Simulation summary

- SnSi$_3$ in Pmmn, #59: PET-OMat-S (machine-learned potential) V/N 23.8 Å^3/atom